Computed values

HgPH3 (space group P21/m), sheet, 1 monolayer by r²SCAN+rVV10 => cleavage energy E_cl 0.3 J m⁻²
Y4Co3Ni (space group Pmm2) by DFT (r2SCAN) => Y 4d orbital occupancy per atom 2.1, barycentre of the filled part of the Y 4d band referenced to the Fermi energy -1.85 eV, Co 3d orbital occupancy per atom 7.9, barycentre of the filled part of the Co 3d band referenced to the Fermi energy -2.06 eV, Ni 3d orbital occupancy per atom 8.9, barycentre of the filled part of the Ni 3d band referenced to the Fermi energy -2.06 eV
titanium(IV) nitride (space group Pnma) by DFT (r2SCAN) (remark: without LO-TO splitting) => highest optical phonon frequency at Γ 805 cm-1
Ca2GeSe3 (space group Immm) by r²SCAN+rVV10 => energy above hull (E_hull) 68 meV per atom, cohesion energy 4.34 eV per atom, crystallographic density D_x 4.36 g/cm³
calcium indate (space group Pnma), electrons by HSE06 + SOC => max. power factor/τ (T = 300 K) 2.2 ×10¹⁰ W/(m K² s), max. power factor/τ (T = 600 K) 6.1 ×10¹⁰ W/(m K² s), max. power factor/τ (T = 900 K) 11 ×10¹⁰ W/(m K² s)
Al3Cu2 (space group P-3m1) by DFT (r2SCAN) => crystallographic density D_x 4.75 g/cm³, energy relative to the most stable decomposition products 29 meV per atom, cohesion energy 3.91 eV per atom, DOS at the Fermi level 0.19 per eV per atom
CrPb2O4 (space group I4/mmm), keeping the Ba2CrO4 lattice by PBEsol+SOC => density of electronic states g(E) within roughly 0.2 eV on either side of the Fermi level 0.425 states/eV per atom, largest on-site spin moment 1.947 Bohr magnetons, magnitude of the largest atomic orbital magnetic moment 0.005 Bohr magnetons
Ga2NiLu (space group Cmcm) by DFT (r2SCAN) => second-order elastic constant C11 201 GPa, second-order elastic constant C12 72.4 GPa, second-order elastic constant C13 107 GPa, second-order elastic constant C22 180 GPa, second-order elastic constant C23 51.5 GPa, second-order elastic constant C33 177 GPa